Compound; Space group; System; Functional; Remark; Result
cadmium(II) oxide; No. 225; -1.2% (001) biaxial strain; BLYP; -; lowest Γ-point phonon frequency excluding acoustic modes (imaginary reported as negative) 197.8 1/cm
Ga₃BO₆; No. 62; -; r2SCAN meta-GGA; -; "ρ_calc 5.72 g/cm^3; decomposition energy (negative if stable) 24 meV atom⁻¹; energy of cohesion 5.37 eV per atom"
CrNiPd₄; No. 12; -; r2SCAN meta-GGA; -; electronic DOS at the Fermi energy 0.87 per eV per atom
Ti₃GaCN; No. 164; -; r2SCAN meta-GGA; -; electronic DOS at the Fermi energy 0.43 per eV per atom
Ca₂Ir₂ZnGa₃; No. 8; -; r2SCAN meta-GGA; -; calculated band gap 0.00 eV
AgCuO₂; No. 194; zinc dopant on a copper site, 1-in-8 replacement; r²SCAN+D3(BJ)-ATM; -; "DOS within ~0.4 eV of E_F 0.281 states/eV per atom; spin polarization near the Fermi level 28.68 %; net μ_spin per cell 13.86 Bohr magnetons; maximum local spin moment 0.978 Bohr magnetons"
Cu₂CdSnSe₂S₂; No. 42; selenium vacancy defect, under the most favorable growth conditions for the defect; r²SCAN with HSE06 band edges; further charges may be stable; formation energy at the VBM for charge state 0 0.90 eV
SrZrN₂; No. 166; -; HSE06 hybrid DFT; -; "calculated smallest direct gap 1.72 eV; ρ_calc 5.95 g/cm^3; decomposition energy (negative if stable) 11 meV atom⁻¹"
(0 0 1)-oriented TiTaB₂ surface; No. 47; -; r2SCAN meta-GGA; -; surface formation energy 3.10 J m⁻²
ordered Mg₀.₅Cd₀.₅S; No. 1; -; r2SCAN meta-GGA; -; "modulus of rigidity (G) 18.9 GPa; Young's modulus (Y) 51.0 GPa; Poisson ratio (ν) 0.35; ρ_calc 3.57 g/cm^3; bulk modulus (K) 57.1 GPa; A_U 1.1"
NiCr5S8; P-1; -; r2SCAN meta-GGA; -; "Ni 3d contribution to N(E_F) in states per eV per Ni atom 0.66; Cr 3d contribution to N(E_F) in states per eV per Cr atom 0.28; S 3p contribution to N(E_F) in states per eV per S atom 0.089"
LaPd2Al; P63/mmc; -; r2SCAN meta-GGA; -; "unscreened Drude plasma frequency ħω_p 4.81 eV; lowest unscreened intraband plasma energy over electric-field directions 3.71 eV; lowest plasmon energy ħω_pl 12.02 eV; plasmonic figure of merit −ε′/ε″ at 633 nm 0.29; solar absorptance α_s (opaque) 39 %; luminous transmittance of a 10 nm thick film 44 %"
Sc₄GeS₃; No. 65; -; r2SCAN meta-GGA; -; E_form -1.85 eV per atom
NiInCr₄Se₈; No. 216; -; r2SCAN meta-GGA; -; "hull distance 0.0 meV atom⁻¹; energy of cohesion 3.70 eV per atom; ρ_calc 5.66 g/cm^3"
SrTiO₃(110)/Bi₂Te₃(0001); -; -; r²SCAN+rVV10; -; "work of separation per unit area 0.31 J m⁻²; shortest interatomic distance across the interface 3.21 Å; interfacial dipole 0.09 eV"
Cu₄Zn₅Al; No. 12; -; r2SCAN meta-GGA; -; "real relative permittivity (n² − k²) at 633 nm -19; ε_2 at 633 nm 15"